Calculated properties

formula, symmetry, case, theory, calculated energy band gap [eV]
TiZrTaSe6, P3m1, +1.5% (0001) biaxial strain, HSE12, 0.00